Computed values

crystal; symmetry; system; method; result
ordered Cs1.5Rb0.5MnCl4; P-3m1; -; r2SCAN+U+rVV10; formation energy -1.98 eV/atom
tantalum niobium vanadium nitride (Ta3Nb2V2N7); P3m1; bismuth substituting for tantalum (Bi_Ta) (site 3 of 3), 16.7% Bi; HSE06; calculated gap between filled and empty levels 0.000 eV
Ni3TeO6; R3; -; r2SCAN+U and HSE06; elastic constant (C15) 0.4 GPa
zinc gold fluoride (ZnAuF5); P-1; -; r2SCAN+SOC; "valence spin splitting 0.00 meV; valence spin splitting coefficient α 0.00 eV Å; conduction spin splitting 0.00 meV; conduction spin splitting coefficient α 0.00 eV Å"
Ca3C3S; P1; -; r2SCAN; formation energy -0.81 eV/atom
ZnGaAl; P3m1; -; PBEsol; "density 5.64 g/cm³; states at Fermi level 0.36 per eV per atom"
Y3Sc2SiTe5; C2/m; +0.8% biaxial strain in the (010) plane; PET-OMat-S (machine-learned potential); volume 30.0 Å³/atom
nickel manganese iodide (NiMnI4); R-3m; -; r2SCAN+U+rVV10 shifted to the HSE06 gap; "calculated onset above band gap 0.39 eV; onset of direct absorption at 10 per μm 3.03 eV; direct absorption at 589 nm 0.00 per μm; efficiency of an ideal solar cell 0.5 μm thick by direct absorption 10.3 %"
titanium palladium sulfide (TiPdS2); R-3m; -; r2SCAN; "resistivity times mean free path, ρλ (in the basal plane) 31.64 10⁻¹⁶ Ω m²; resistivity times mean free path, ρλ (along c) 22.02 10⁻¹⁶ Ω m²"
Cu2AlBS4; I-4; beryllium substituting for boron (BeB); HSE06; "transition level above valence band (0/-1) 0.37 eV; transition level below conduction band (0/-1) 2.64 eV"
BaSrMgSi2O7; P21; Eu on Sr's site, in the growth that favours it most; r2SCAN with HSE06 band edges; "formation energy with Fermi level at valence band top (charge +1) -3.19 eV; formation energy with Fermi level at valence band top (charge 0) -0.03 eV"
intermetallic Ca2IrZn7; P-4m2; -; r2SCAN; bulk modulus 75 GPa
calcium iridium germanide (CaIr4Ge6); I-42m; -; r2SCAN; "mean Bader charge (Ca) 1.44 e; mean Bader charge (Ir) -0.94 e; mean Bader charge (Ge) 0.39 e"
VNb2TaC4; Pmmm; -; PBEsol; lowest optical phonon at the zone centre (negative if imaginary) 111.6 cm⁻¹
YBr3; R-3; holes; r2SCAN+SOC; "Seebeck coefficient at 600 K (doping 1e+18 per cm³) 661 μV/K; Seebeck coefficient at 600 K (doping 1e+19 per cm³) 464 μV/K; Seebeck coefficient at 600 K (doping 1e+20 per cm³) 271 μV/K; Seebeck coefficient at 600 K (doping 1e+21 per cm³) 113 μV/K"
scandium tantalum carbide (ScTaC); F-43m; -; r2SCAN; formation energy -0.56 eV/atom